We ran DFT (r2SCAN) on At2FrO6Rb (Pm, No. 6) and found that its hole effective mass mh* at 5° from [001] is 0.43 m0, its hole effective mass at 5° from the normal to the bc plane is 0.51 m0 and its b-axis hole mass mh,b is 0.62 m0.

When Na2Sr3ThS6 (C2/m) is calculated with r2SCAN+rVV10, the hole effective mass along a is 1.8 m0, the b-axis hole mass mh,b is 2.6 m0 and the out-of-plane hole effective mass (⊥ ab) is 4.4 m0.